Computed values

crystal, symmetry, method, maximum over directions of the lattice thermal conductivity (LTC) at 300 K using r²SCAN with a dispersion correction [W/(m·K)]
InSiSe3, P-31m, r2SCAN+rVV10, 4.2